DFT results

With r2SCAN+rVV10, we obtain for AcTlI (R-3m) (for T = 300 K) a lattice thermal conductivity within one 100 nm grain (a) of 1.9 W/(m K), a lattice thermal conductivity within one 100 nm grain (b) of 1.9 W/(m K) and a lattice thermal conductivity within one 100 nm grain (c) of 0.40 W/(m K).

Calculations on Zr6InGa (P4/mmm) with r²SCAN yield a permittivity at 633 nm (ε1) of -1.6 and a permittivity at 633 nm (ε2) of 21.

Calculations on Al<sub>2</sub>Fe<sub>3</sub> (Fdd2) with r²SCAN yield a log moment slope with log volume of 0.65 and a hydrostatic bulk modulus of 145 GPa.

Calculations on Tl3Ce3FeSe8 (#166) with r2SCAN+rVV10 yield a nearest neighbours (Fe–Se) of 2.67 Å, a nearest neighbours (Ce–Se) of 2.91 Å and a nearest neighbours (Tl–Se) of 3.25 Å.

Calculations on Al<sub>3</sub>ScN<sub>4</sub> (Cm) with r²SCAN yield a Frohlich binding (hole) of 273 meV and a Frohlich binding (electron) of 71 meV.

With r2SCAN+rVV10, we obtain for Sn3GeTe4 (P4/mmm) a states at Fermi level with spin-orbit coupling of 0.00 per eV per atom.

Calculations on AlNiCoTa (F-43m) with HSE (remark: doubtful: a missing or small moment may come from starting with too little spin, or none) yield a volume of 12.8 Å³ per atom.

With HSE, we obtain for arsenopyrite-type RuSbTe (P2<sub>1</sub>/c) an electronic permittivity of 18.0, a refractive index of 4.24, a birefringence of 0.095, a reflectance below the gap of 0.383 and an electronic polarisability of 13.6 Å³ per formula unit.